DFT results

At the PBEsol+DMFT at 600 K with a fixed double counting level, rhombohedral Fe3MnMg2 (R-3m, no. 166) (double counting: fixed, bands: pbesol, kelvin: 600) shows a relative DMFT spectral weight of the magnetic ions at the poorer gap edge (taken as 0 for no gap or a gap set by a wide band) of 0.00 % and a site-averaged persistent magnetic moment μ_Mn in DMFT of 2.96 Bohr magnetons.

According to r2SCAN+DMFT at 600 K, tetragonal Sc2Fe2Ba3Ge2O5 (I4/mmm, no. 139) (double counting: following, bands: r2scan, kelvin: 600) has a relative DMFT spectral weight of the magnetic ions at the poorer gap edge (taken as 0 for no gap or a gap set by a wide band) of 0.00 %.

At the PBEsol+DMFT at 600 K with a fixed double counting level, tetragonal InCr2Ti4Ge (P-4m2, no. 115) (double counting: fixed, bands: pbesol, kelvin: 600) shows a relative DMFT spectral weight of the magnetic ions at the poorer gap edge (taken as 0 for no gap or a gap set by a wide band) of 0.00 %.

At the r2SCAN+DMFT at 600 K with J = 0.3 eV and a fixed double counting level, Ta2VFe2CoSb3 (P3m1) (j: 0.3, double counting: fixed, bands: r2scan, kelvin: 600) shows a relative DMFT spectral weight of the magnetic ions at the poorer gap edge (taken as 0 for no gap or a gap set by a wide band) of 0.00 %.

At the PBEsol+DMFT at 600 K level, orthorhombic Cu2Y2O5 (Pnma, no. 62) shows a relative DMFT spectral weight of the magnetic ions at the poorer gap edge (taken as 0 for no gap or a gap set by a wide band) of 44 %.

According to PBEsol+DMFT at 600 K with J = 0 eV and a fixed double counting, cubic TaTi3N (Pm-3m, no. 221) (j: 0.0, double counting: fixed, bands: pbesol, kelvin: 600) has a relative DMFT spectral weight of the magnetic ions at the poorer gap edge (taken as 0 for no gap or a gap set by a wide band) of 0.00 %.

At the PBEsol+DMFT at 600 K with a fixed double counting level, orthorhombic PtFeGe2 (Pmc21, no. 26) (double counting: fixed, bands: pbesol, kelvin: 600) shows a relative DMFT spectral weight of the magnetic ions at the poorer gap edge (taken as 0 for no gap or a gap set by a wide band) of 0.00 %.

According to PBEsol+DMFT at 600 K with a fixed double counting, TiCoSi (P-62m) has a relative DMFT spectral weight of the magnetic ions at the poorer gap edge (taken as 0 for no gap or a gap set by a wide band) of 0.00 %.